Computed values

* MnCo2Tl3 (space group P4/mmm): HISS density of states within about 0.2 eV of the Fermi level 0.286 states/eV per atom, spin polarisation near the Fermi level 11.89 %, largest spin moment on one atom 4.772 μB
* In2BNP2 (space group Cm): DFT-LDA density of states within about 0.2 eV of the Fermi level 0.063 states/eV per atom
* ScLaRu2Sn2 (space group P4mm): HSE06 hybrid DFT density of states within about 0.2 eV of the Fermi level 0.427 states/eV per atom
* TiVN2 (space group R-3m): MS-PBEl density of states within about 0.2 eV of the Fermi level 0.517 states/eV per atom, mean Fermi velocity 4.823 10⁵ m/s
* (10-10) NbMoSi surface (space group P-62m), 17.9 Å film: DFT (PBEsol) density of states within about 0.2 eV of the Fermi level 0.521 states/eV per atom
* Cu7Cd (space group Fm-3m), on the lattice of Cu7In: r2SCAN-L density of states within about 0.2 eV of the Fermi level 0.318 states/eV per atom
* cubic perovskite BaFeO3, +1.2% uniaxial strain along [001]: DFT-LDA density of states within about 0.2 eV of the Fermi level 0.234 states/eV per atom, spin polarisation near the Fermi level -18.81 %, largest spin moment on one atom 2.856 μB
* TaOsAgO6 (space group P312): OFR2 density of states within about 0.2 eV of the Fermi level 0.343 states/eV per atom, spin polarisation near the Fermi level 68.85 %, largest spin moment on one atom 1.365 μB
* BiSe2 (space group R-3m): OFR2 density of states within about 0.2 eV of the Fermi level 0.880 states/eV per atom
* Pt2AuAg3 (space group P4/mmm), at 3 GPa: DFT (PBEsol) density of states within about 0.2 eV of the Fermi level 0.461 states/eV per atom
* NbCo2Ir (space group Fm-3m): r2SCAN meta-GGA density of states within about 0.2 eV of the Fermi level 1.083 states/eV per atom, mean Fermi velocity 3.133 10⁵ m/s, spin polarisation near the Fermi level -15.18 %, largest spin moment on one atom 1.925 μB
* WPd2Pt (space group I4/mmm): WC density of states within about 0.2 eV of the Fermi level 0.575 states/eV per atom, mean Fermi velocity 4.697 10⁵ m/s
* TaW5 (space group Cmmm), -2.4% uniaxial strain along [001]: DFT (PBEsol) density of states within about 0.2 eV of the Fermi level 0.368 states/eV per atom, energy relative to the unstrained cell 10.90 meV/atom, uniaxial stress, positive in tension -9.222 GPa
* Pd5Pt (space group P-62m), on the lattice of Pd5Ni: HSE06 hybrid DFT density of states within about 0.2 eV of the Fermi level 1.413 states/eV per atom
* SrHgSn (space group P6_3mc), +1% uniaxial strain along [0001]: r2SCAN meta-GGA density of states within about 0.2 eV of the Fermi level 0.143 states/eV per atom, energy relative to the unstrained cell 0.128 meV/atom, uniaxial stress, positive in tension 0.143 GPa
* AgCuPS4 (space group I-4), -3% biaxial strain in the (001) plane: r2SCAN+rVV10 density of states within about 0.2 eV of the Fermi level 0.803 states/eV per atom, energy relative to the unstrained cell 3.946 meV/atom, mean in-plane stress, positive in tension -0.788 GPa
* Nb3FeRh2 (space group P4/mmm): WC density of states within about 0.2 eV of the Fermi level 1.053 states/eV per atom, largest spin moment on one atom 0.000 μB
* IrCo4Pt2 (space group R3m): BEEF-vdW density of states within about 0.2 eV of the Fermi level 1.149 states/eV per atom, spin polarisation near the Fermi level -29.64 %, largest spin moment on one atom 1.788 μB
* SrYSi (space group P4/nmm): DFT (PBEsol) density of states within about 0.2 eV of the Fermi level 1.081 states/eV per atom, shear modulus (Hill average) 18.31 GPa, Young's modulus (Hill average) 47.88 GPa, elastic constant C11 76.64 GPa, elastic constant C12 6.79 GPa, elastic constant C13 36.09 GPa
* KZr3O6 (space group Cm): DFT-LDA density of states within about 0.2 eV of the Fermi level 0.478 states/eV per atom
* Ti2Mo2C3 (space group C2/m): OFR2 density of states within about 0.2 eV of the Fermi level 0.380 states/eV per atom
* Cd3PbS4 (space group Pm-3m): DFT-LDA density of states within about 0.2 eV of the Fermi level 0.138 states/eV per atom, shear modulus (Hill average) 37.87 GPa, Young's modulus (Hill average) 98.35 GPa, elastic constant C11 159.1 GPa, elastic constant C12 42.50 GPa, elastic constant C44 28.18 GPa
* Sc2C (space group P-3m1), -2.25% biaxial strain in the (0001) plane, other dimensions held: rVV10 density of states within about 0.2 eV of the Fermi level 0.822 states/eV per atom, mean Fermi velocity 2.019 10⁵ m/s, energy relative to the unstrained cell 14.53 meV/atom, mean in-plane stress, positive in tension -6.024 GPa
* Ti3Au2In (space group P4/mmm), at 4 GPa: DFT (PBEsol) density of states within about 0.2 eV of the Fermi level 1.130 states/eV per atom, spin polarisation near the Fermi level -0.44 %
* HfGaAl (space group Imma): HSE06 hybrid DFT density of states within about 0.2 eV of the Fermi level 0.170 states/eV per atom
* Hf4Ru5Li (space group P4/mmm): r2SCAN meta-GGA (remark: doubtful: the average over energy may be far from the value at the Fermi level itself, and can even change the other way) density of states within about 0.2 eV of the Fermi level 0.593 states/eV per atom
* ordered Zr0.5Ti0.5Si (space group Amm2): HSE06 hybrid DFT density of states within about 0.2 eV of the Fermi level 0.253 states/eV per atom, mean Fermi velocity 4.510 10⁵ m/s
* Ir3CuAl6 (space group P3m1), -1% biaxial strain in the (0001) plane: r2SCAN meta-GGA density of states within about 0.2 eV of the Fermi level 0.360 states/eV per atom, energy relative to the unstrained cell 2.940 meV/atom, mean in-plane stress, positive in tension -3.145 GPa
* Pd2AuAgSn4 (space group P-3m1), +1% uniaxial strain along [0001]: DFT (PBEsol) density of states within about 0.2 eV of the Fermi level 0.363 states/eV per atom, uniaxial stress, positive in tension 0.865 GPa
* TaC2 (space group P6/mmm), on the lattice of TaB2: DFT (PBEsol) density of states within about 0.2 eV of the Fermi level 0.479 states/eV per atom, mean Fermi velocity 7.948 10⁵ m/s
* CdSc4C2S (space group P-6m2), on the lattice of MgSc4C2S: vdW-DF-cx density of states within about 0.2 eV of the Fermi level 0.566 states/eV per atom
* Zr2RuPt3Si4 (space group P-4m2), at 20 GPa: MS-PBEl density of states within about 0.2 eV of the Fermi level 0.327 states/eV per atom